## a-SiMgON (30.3 at.% Si, 13 at.% Mg, 22.7 at.% O and 34 at.% N)
r2SCAN+rVV10 results
remark: a learned potential made the glass
lattice vibrational entropy at 300 K: 1.49 k_B per atom
zero-point energy: 101 meV per atom

## W-Zr-B metallic glass (24 at.% Zr and 16 at.% B, balance W)
r2SCAN results
remark: a learned potential made the glass
lattice vibrational entropy at 300 K: 3.93 k_B per atom
zero-point energy: 37.9 meV per atom